Q: What does vdW-DF2 give for the (110) surface of PdAgZn2 (P4/mmm) (8.0 Å film) (remark: doubtful: it includes the strain energy of another functional's geometry)?
A: The surface energy γ is 0.79 J/m2.

Task: estimate the r2SCAN result for the (110) surface of GaAl2P3 (C2221) (5.2 Å film).
Answer: surface energy γ 1.15 J/m2

Task: estimate the r2SCAN result for the (110) surface of Rb3GaO3 (C2/m).
Answer: surface energy γ 0.41 J/m2

Q: What does r2SCAN+rVV10 give for the RbOCN (010) surface (Pbcm, No. 57)?
A: The surface energy γ is 0.31 J/m2.